compound  symmetry  theory  photon energy at which the direct absorption coefficient reaches 1 μm⁻¹ [eV]  theoretical absorption onset relative to the band gap [eV]  photon energy at which the direct absorption coefficient reaches 10 μm⁻¹ [eV]  α_dir(589 nm) [per μm]  limiting efficiency of a 0.5-micrometre-thick solar cell based on the direct absorption spectrum [%]
RuMg2LiH7  P63/mmc  r2SCAN shifted to the HSE06 gap  4.85  0.30  5.36  0.00  0.0
C14H10O10  P-1  r2SCAN+rVV10 shifted to the HSE06 gap  2.80  0.05  2.81  0.00  7.0
C15H18O4S  P-1  r2SCAN+rVV10 shifted to the HSE06 gap  5.06  0.01  5.13  0.00  0.0
Sr4PbSe5  I4/m  r2SCAN+rVV10 shifted to the HSE06 gap  2.76  0.02  2.76  0.00  7.6